First-principles data

Calculations on Zn<sub>7</sub>O<sub>6</sub>S (C2, monoclinic) with an optimally tuned hybrid (PBE-based, with a spin-orbit correction) yield a theoretical excess of the least direct gap over the band gap, by the optimally tuned hybrid of 0.00 eV.
With an optimally tuned hybrid (PBE-based, with a spin-orbit correction), we obtain for orthorhombic InLiS<sub>2</sub> a theoretical excess of the least direct gap over the band gap, by the optimally tuned hybrid of 0.00 eV.
Calculations on Ca<sub>3</sub>Al<sub>2</sub>O<sub>6</sub> (calcium aluminum oxide) (I4/mmm, tetragonal) with an optimally tuned hybrid (PBE-based) yield a theoretical excess of the least direct gap over the band gap, by the optimally tuned hybrid of 0.19 eV, a tuned share of exact exchange at short range of 31.3 % and a spread of the Wannier function that it's tuned on of 1.06 Å².